DFT results

orthorhombic ordered Hf0.2Zr0.8 [Immm], +2% biaxial strain in the (010) plane
functional: r2SCAN
longest Zr–neighbour distance in the first coordination sphere: 3.393 Å
(010) out-of-plane strain: -1.256 %